[r2SCAN+SOC] Sc-Nb-Fe compound ScNb₂Fe₉ (space group R3̄m): orbital moments (spins along c, Sc) = -0.004 μB, orbital moments (spins along c, Nb) = -0.021 μB, orbital moments (spins along a, Sc) = -0.001 μB, orbital moments (spins along a, Nb) = -0.021 μB
[r2SCAN+SOC] Sc2CoPd (space group P4/mmm): orbital moments (spins along c, Sc) = -0.004 μB, orbital moments (spins along c, Co) = 0.042 μB, orbital moments (spins along c, Pd) = 0.001 μB, orbital moments (spins along a, Co) = 0.045 μB, orbital moments (spins along a, Pd) = 0.007 μB